Calculated properties

| formula | space group | functional | calculated band gap [eV] | measured |
|---|---|---|---|---|
| rutile (titanium dioxide) | - | B3LYP | 3.59 | band gap = 3.0 eV (rutile, direct) |
| MgCu2TiSe4 (magnesium copper titanium selenide) | I-4, #82 | TASK | 1.13 | - |